DFT results

r2SCAN+rVV10 gives trigonal La₂O₃(0001) deposited on AgLaOS(001) an interfacial work of separation of 0.79 J m⁻², a minimum interfacial distance of 2.25 Å and a potential step due to the interface dipole of -0.68 eV.

r2SCAN+rVV10 predicts that TiC(100) deposited on AgI(100) (remark: this method failed a lab check: work of separation) has an interfacial work of separation of 0.532 J m⁻².

r2SCAN+rVV10 gives Pnma Ni2Si(001) on C2/m Ga4GeO8(001) (remark: this method failed a lab check: work of separation) an interfacial work of separation of 1.77 J m⁻².

r2SCAN+rVV10 gives MoSi₂(110) deposited on CoPt(101) an interfacial work of separation of 4.17 J m⁻², a minimum interfacial distance of 2.44 Å and a work function difference (MoSi₂ minus CoPt) of -0.948 eV.